SrLa2Pd9 (R-3m, #166) by DFT (PBEsol) → volume of the unit cell (hexagonal axes, Z = 3) 673.0 Å³
Al3InBr12 (C2, #5) by r²SCAN+D3(BJ) → volume of the unit cell 900.0 Å³, number of formula units Z 2
CaPdCuGa (R3m, #160) by DFT (PBEsol) → volume of the unit cell (hexagonal axes, 12 atoms) 231.8 Å³, volume per atom 19.31 Å³
PtPdNi2Ge4 (Pm) by MACE-MPA-0 (machine-learned potential) → volume of the unit cell (8 atoms) 122.1 Å³
Ca2Al2Ge3 (C2/m, #12) by r2SCAN meta-GGA → volume of the unit cell 659.4 Å³, number of atoms in the cell 28
AlBSb2 (I-42d, #122) by DFT (PBEsol) → volume of the unit cell 787.2 Å³, number of atoms in the cell 32, volume per atom 24.60 Å³
MgPd6Al (P4/mmm, #123) by vdW-DF2 → volume of the unit cell 132.8 Å³, number of formula units Z 1, volume per atom 16.60 Å³
KGaSb4 (Pnma) by r2SCAN meta-GGA → volume of the unit cell (Z = 4) 805.0 Å³